Computed values

At the AM05 level, TlBiSSe [C2/m] shows a cell volume V (Z = 4) of 454.8 Å³.
According to r²SCAN+rVV10, NbMoO5Cl [P21/m] has a cell volume V (Z = 2) of 232.3 Å³.